First-principles data

Crystal, Space group, Theory, Result
LaSc5In4, P4/mmm, r²SCAN, "electrons per atom (filled shells, La 5d) 2.7; band centre from the Fermi level (filled shells, La 5d) -1.16 eV; electrons per atom (filled shells, La 4f) 0.1; band centre from the Fermi level (filled shells, La 4f) -0.64 eV; electrons per atom (filled shells, Sc 3d) 1.8; band centre from the Fermi level (filled shells, Sc 3d) -1.35 eV"
CoFeN2, "R3m, No. 160", r²SCAN, "electrons per atom (filled shells, Co 3d) 7.3; band centre from the Fermi level (filled shells, Co 3d) -2.93 eV; electrons per atom (filled shells, Fe 3d) 6.2; band centre from the Fermi level (filled shells, Fe 3d) -3.71 eV; electrons per atom (filled shells, N 2p) 4.3; band centre from the Fermi level (filled shells, N 2p) -5.03 eV"
C13H24N2O, "P2/c, No. 13", r²SCAN+rVV10, "electrons per atom (filled shells, C 2p) 2.9; band centre from the valence band top (filled shells, C 2p) -4.69 eV; electrons per atom (filled shells, H 1s) 0.7; band centre from the valence band top (filled shells, H 1s) -5.06 eV; electrons per atom (filled shells, O 2p) 4.8; band centre from the valence band top (filled shells, O 2p) -2.83 eV"
La3Ni2Rh2Ge4, "Immm, No. 71", r²SCAN, "electrons per atom (filled shells, Rh 4d) 8.4; band centre from the Fermi level (filled shells, Rh 4d) -2.35 eV; electrons per atom (filled shells, Ge 4s) 1.4; band centre from the Fermi level (filled shells, Ge 4s) -8.92 eV; electrons per atom (filled shells, Ge 4p) 2.9; band centre from the Fermi level (filled shells, Ge 4p) -2.97 eV"
RbAg2MoBr8, "P-1, No. 2", r²SCAN+U+rVV10, "electrons per atom (filled shells, Rb 4p) 6.0; band centre from the Fermi level (filled shells, Rb 4p) -9.70 eV; electrons per atom (filled shells, Ag 4d) 9.8; band centre from the Fermi level (filled shells, Ag 4d) -2.86 eV; electrons per atom (filled shells, Mo 4d) 4.6; band centre from the Fermi level (filled shells, Mo 4d) -2.92 eV"
LaYPdSe3, "P2_1/m, No. 11", r²SCAN, "electrons per atom (filled shells, La 5d) 1.8; electrons per atom (filled shells, La 4f) 0.2; band centre from the valence band top (filled shells, La 4f) -2.05 eV; electrons per atom (filled shells, Y 4d) 1.9; electrons per atom (filled shells, Pd 4d) 9.3; band centre from the valence band top (filled shells, Pd 4d) -2.15 eV"
Sc4ZnGaO, "Cmcm, No. 63", r²SCAN, "electrons per atom (filled shells, Sc 3d) 1.8; band centre from the Fermi level (filled shells, Sc 3d) -1.65 eV; electrons per atom (filled shells, Zn 3d) 9.9; band centre from the Fermi level (filled shells, Zn 3d) -7.00 eV; electrons per atom (filled shells, Ga 4s) 1.3; band centre from the Fermi level (filled shells, Ga 4s) -6.26 eV"
CsAlTiO4, "Imm2, No. 44", r²SCAN, "electrons per atom (filled shells, O 2p) 5.1; band centre from the valence band top (filled shells, O 2p) -1.93 eV"